[r2SCAN+rVV10 shifted to the HSE06 gap] RbAlTe2 (I4/mcm): computed onset above band gap = 0.79 eV, onset of direct absorption at 10 per μm = 3.65 eV, direct absorption at 589 nm = 0.00 per μm, efficiency of an ideal solar cell 0.5 μm thick by direct absorption = 1.6 %
[DFT (r2SCAN)] ordered PdSn0.5Ge0.5 (P21/m): mean Bader charge (Pd) = -0.48 e, mean Bader charge (Sn) = 0.59 e, mean Bader charge (Ge) = 0.37 e